| formula | space group | method | volume of the conventional unit cell (Z = 4) [Å³] | volume per atom [Å³] |
|---|---|---|---|---|
| CsAu2P | I41/amd, #141 | DFT (PBEsol) | 564.1 | 35.26 |